First-principles data

1. In<sub>4</sub>Se<sub>3</sub>S<sub>2</sub> [C2/m, no. 12]: r2SCAN+rVV10 intensity reflection coefficient at 450 nm 31 %, intensity reflection coefficient at 550 nm 23 %, intensity reflection coefficient at 633 nm 15 %, intensity reflection coefficient at 650 nm 14 %
2. Al<sub>4</sub>Pt<sub>3</sub>IrY<sub>2</sub> [P-4m2, no. 115]: r²SCAN Pt–Al nearest-neighbor distance 2.45 Å, Ir–Al nearest-neighbor distance 2.47 Å, Y–Al nearest-neighbor distance 3.19 Å
3. amorphous Ta2O5 on GaN(0001): r2SCAN with hybrid band edges (remark: a learned potential made the glass; this method failed its lab check) hole barrier from GaN into Ta<sub>2</sub>O<sub>5</sub> 0.87 eV, IPE threshold 4.47 eV
4. CaMg<sub>2</sub>Sb<sub>2</sub> (0001)/InSe (0001) (P-6m2) interface: r2SCAN+rVV10 interface separation energy 0.32 J/m², minimum interfacial distance 3.06 Å, interface dipole -0.37 eV
5. PbSi5Ge6 [P3m1]: PET-OMat-S (machine-learned potential) heat of formation 0.12 eV atom⁻¹
6. InAsO<sub>4</sub> [Cmcm, no. 63], neutral arsenic vacancy defect, 36-atom supercell, referenced to the pure elements: MACE-MPA-0 (machine-learned potential) E<sub>f</sub> 7.67 eV
7. CdCa<sub>2</sub>N<sub>2</sub> [I4/mmm, no. 139]: r2SCAN shifted to the HSE06 gap ordinary index n<sub>o</sub> at 589 nm (E ⊥ c) 2.62, n<sub>c</sub>(589 nm) 3.48
8. PbS (11-20) surface [P6<sub>3</sub>/mmc, no. 194], 4.1 Å thick: LDA surface energy 0.44 J/m²
9. Al<sub>2</sub>InNSb<sub>2</sub> [Cm, no. 8]: HSE near-Fermi-level density of states (DOS, window half-width ≈ 0.2 eV) 0.197 states/eV per atom
10. Y<sub>3</sub>AsTe<sub>2</sub> [P-3m1, no. 164], +0.75% biaxial strain parallel to (0001): PET-OMat-S (machine-learned potential) atomic volume 27.9 Å3/atom
11. Pt<sub>2</sub>PdSrSi<sub>2</sub> [P-3m1, no. 164]: r²SCAN CIELAB lightness L* 83, CIELAB a* -5, b* value 14, C* value in CIELAB color space 15
12. SnRuCoTa [F-43m, no. 216]: r2SCAN shifted to the HSE06 gap absorption coefficient at 589 nm from direct transitions 14 per μm, theoretical maximum power conversion efficiency of a 0.5 μm thick solar cell from direct absorption 10.1 %
13. CoFeV [I4mm, no. 107]: r²SCAN heat of formation -0.10 eV atom⁻¹
14. KAuCl4 [P21/c], +2.4% uniaxial strain along [010]: r²SCAN (remark: doubtful) hole eff. mass (directional harmonic avg.) 3.055 m_e
15. Dy<sub>2</sub>O<sub>3</sub> [P-3m1, no. 164], O(1s) photoemission peak, reference: IrO2, in space group 136: r²SCAN binding energy relative to the valence band maximum 527.71 eV, XPS chemical shift -2.29 eV, core-level shift excluding final-state screening -3.88 eV, screening contribution to the core-level shift 1.59 eV
16. PtZrS<sub>3</sub>Te [P3m1, no. 156]: rVV10 calculated E<sub>g</sub> 0.00 eV
17. monoclinic MoO<sub>2</sub> (10-1) on a SnSe (010) (Cmcm) substrate: r2SCAN+rVV10 with HSE06 band edges (remark: this method failed a lab check: a barrier's change between two metals on one substrate) Schottky barrier Φ<sub>n</sub> 0.47 eV, Schottky barrier Φ<sub>p</sub> 0.02 eV
18. ZnHgTe<sub>2</sub> (100) surface [Pna2<sub>1</sub>, no. 33], 7.7 Å thick: r²SCAN surface ionisation energy 5.32 eV
19. SrCaPt10 [Pmmm]: r²SCAN heat of formation -0.59 eV atom⁻¹
20. ZnNb$_{2}$B$_{6}$ [P6/mmm, hexagonal]: r²SCAN electron-phonon resistivity at 300 K 17.9 μΩ-cm
21. AlNi<sub>4</sub>Hf<sub>2</sub>Mg [P-3m1, no. 164], -0.5% biaxial strain parallel to (10-10): GGA-PBEsol near-Fermi-level density of states (DOS, window half-width ≈ 0.2 eV) 0.637 states/eV per atom, strain energy 0.553 meV per atom, average in-plane normal stress (+ tensile, − compressive) -1.172 GPa
22. Ga<sub>2</sub>NbZr<sub>2</sub> [P4/mbm, no. 127]: r²SCAN heat of formation -0.55 eV atom⁻¹
23. a-AlN (atomic ratio Al:N = 50:50), aluminum-site niobium, avg. over sites: HSE (remark: this method failed its lab check in oxides; a learned potential made the glass) (2+/+) thermodynamic transition level above the valence band edge 1.59 eV, (2+/+) thermodynamic transition level below the conduction band edge 1.92 eV, (+/0) thermodynamic transition level above the valence band edge 2.48 eV, (+/0) thermodynamic transition level below the conduction band edge 1.03 eV
24. Ni<sub>2</sub>Si<sub>3</sub> [P6<sub>3</sub>/mmc, no. 194]: GGA-PBEsol lowest zone-center optical phonon frequency (negative if imaginary) 102.2 1/cm